Computed values

C10H8AgClN2 [C2/c] | r2SCAN+rVV10 | electric field gradient V$_{zz}$ at Ag -12.2 ×10²¹ V/m² | asymmetry parameter of the electric field gradient at Ag 0.07 | electric field gradient V$_{zz}$ at N -7.41 ×10²¹ V/m² | asymmetry parameter of the electric field gradient at N 0.29 | size of the N NMR quadrupolar coupling C$_Q$ 3.66 MHz | position of the highest-frequency peak in the nitrogen NQR spectrum 3.01 MHz
RePd6Au2 [C2/m] | r2SCAN-L | electronic DOS in a window of about ±0.2 eV centered on the Fermi energy 1.146 states/eV per atom
OsTeS [P2$_1$3] | r2SCAN meta-GGA | E$_{form}$ -0.24 eV atom⁻¹
AsTe$_2$ [C2/m] | r2SCAN+rVV10 | D$_{calc}$ 6.21 g/cm^3